Computed values

Q: What does r²SCAN give for ScCoSn₄ (I4/mcm, #140)?
A: The sizes of spin moments (with spin-orbit coupling, Co) is 0.52 μB.